First-principles data

[r2SCAN meta-GGA] Co3Ni4Pt4 in #71: mean Bader basin volume (Co) = 10.0 Å³, mean Bader basin volume (Ni) = 10.4 Å³, mean Bader basin volume (Pt) = 16.6 Å³